{"compound": "Y5Ag", "space_group": "P4/mmm", "method": "r²SCAN", "unit-cell volume (6 atoms) [Å³]": 181.9}
{"compound": "Ga2O3", "space_group": "Pbca", "method": "PBEsol", "volume of the unit cell [Å³]": 383.3, "number of formula units Z": 8}
{"compound": "InTaCl3", "space_group": "R-3", "method": "r²SCAN", "volume of the unit cell (hexagonal axes, Z = 18) [Å³]": 2395}
{"compound": "hcp elemental terbium", "method": "BLYP", "unit cell volume (2 atoms) [Å³]": 66.92, "volume per atom [Å³]": 33.46}